At the r²SCAN+U level, Ba2V3HP6O22 (P-1) shows an effective density of states in the valence band at 300 K of 3.5e+20 cm⁻³, a separation of the two highest valence bands in the VBM spin channel of 0.13 eV and an absolute energy difference between the majority- and minority-spin VBMs of 1.85 eV. According to r²SCAN+U, tetragonal CeBiO₂Cl₂ (P4mm, tetragonal) has an effective density of states in the valence band at 300 K of 2.2e+21 cm⁻³, a separation of the two highest valence bands in the VBM spin channel of 2.20 eV and an absolute energy difference between the majority- and minority-spin VBMs of 2.25 eV. At the r2SCAN level, monoclinic CuIrF₆ (C2/c, monoclinic) shows an effective density of states in the valence band at 300 K of 1.2e+21 cm⁻³, a separation of the two highest valence bands in the VBM spin channel of 0.00 eV and an absolute energy difference between the majority- and minority-spin VBMs of 0.34 eV. At the r²SCAN+U level, orthorhombic LiNiSnO₄ (Imma, orthorhombic) shows an effective density of states in the valence band at 300 K of 5.8e+19 cm⁻³, a separation of the two highest valence bands in the VBM spin channel of 0.00 eV and an absolute energy difference between the majority- and minority-spin VBMs of 0.70 eV. According to r²SCAN+U, monoclinic Mn₃Cr(PO₄)₄ (Pm, monoclinic) has an effective density of states in the valence band at 300 K of 3.5e+20 cm⁻³, a separation of the two highest valence bands in the VBM spin channel of 0.13 eV and an absolute energy difference between the majority- and minority-spin VBMs of 0.02 eV. At the r²SCAN+U level, monoclinic Ba₃V₄(PO₄)₆ (P2₁, monoclinic) shows an effective density of states in the valence band at 300 K of 6.8e+20 cm⁻³, a separation of the two highest valence bands in the VBM spin channel of 0.00 eV and an absolute energy difference between the majority- and minority-spin VBMs of 1.75 eV. At the r2SCAN level, tetragonal CaAmV₂O₈ (I4̄m2, tetragonal) shows an effective density of states in the valence band at 300 K of 2.5e+20 cm⁻³, a separation of the two highest valence bands in the VBM spin channel of 0.00 eV and an absolute energy difference between the majority- and minority-spin VBMs of 0.50 eV. According to r²SCAN+U, trigonal Tl₂MoF₆ (P3̄m1, trigonal) has an effective density of states in the valence band at 300 K of 1.4e+21 cm⁻³, a separation of the two highest valence bands in the VBM spin channel of 0.00 eV and an absolute energy difference between the majority- and minority-spin VBMs of 1.57 eV. According to r²SCAN+rVV10, CsCrGeTe3 (P21/m) has an effective density of states in the valence band at 300 K of 6.5e+19 cm⁻³, a separation of the two highest valence bands in the VBM spin channel of 0.03 eV and an absolute energy difference between the majority- and minority-spin VBMs of 0.10 eV. At the r²SCAN+U level, triclinic Li₂MnCrF₆ (P1, triclinic) shows an effective density of states in the valence band at 300 K of 8.3e+20 cm⁻³, a separation of the two highest valence bands in the VBM spin channel of 0.89 eV and an absolute energy difference between the majority- and minority-spin VBMs of 1.84 eV. According to r²SCAN+U, monoclinic Li₅NiMn₂O₈ (C2/m, monoclinic) has an effective density of states in the valence band at 300 K of 2.9e+19 cm⁻³, a separation of the two highest valence bands in the VBM spin channel of 0.03 eV and an absolute energy difference between the majority- and minority-spin VBMs of 0.15 eV. According to r²SCAN+rVV10, triclinic C₂₀H₂₈N₄NiO₁₄ (P1̄, triclinic) has an effective density of states in the valence band at 300 K of 5.4e+20 cm⁻³, a separation of the two highest valence bands in the VBM spin channel of 0.10 eV and an absolute energy difference between the majority- and minority-spin VBMs of 0.05 eV. According to r²SCAN+U, trigonal TlBiCoF₆ (P3, trigonal) has an effective density of states in the valence band at 300 K of 5e+20 cm⁻³, a separation of the two highest valence bands in the VBM spin channel of 0.02 eV and an absolute energy difference between the majority- and minority-spin VBMs of 0.26 eV. At the r²SCAN+U level, monoclinic BaNi(SeO₃)₂ (C2/c, monoclinic) shows an effective density of states in the valence band at 300 K of 8.7e+19 cm⁻³, a separation of the two highest valence bands in the VBM spin channel of 0.00 eV and an absolute energy difference between the majority- and minority-spin VBMs of 0.37 eV. At the r2SCAN level, orthorhombic ordered K₀.₅Li₀.₅PuS₂ (Cmcm, orthorhombic) shows an effective density of states in the valence band at 300 K of 8.4e+18 cm⁻³, a separation of the two highest valence bands in the VBM spin channel of 0.24 eV and an absolute energy difference between the majority- and minority-spin VBMs of 1.85 eV. According to r²SCAN+U, monoclinic Cu₂Mn₃O₈ (C2/m, monoclinic) has an effective density of states in the valence band at 300 K of 7.2e+20 cm⁻³, a separation of the two highest valence bands in the VBM spin channel of 0.13 eV and an absolute energy difference between the majority- and minority-spin VBMs of 0.42 eV.